First-principles data

## CoGa₄ in #229
r²SCAN results
total magnetic moment per formula unit: 1.05 μB

## La6TiVO12 in P-62m
LAK results
remark: another spin order may be lower
total magnetic moment per formula unit: 2.05 μB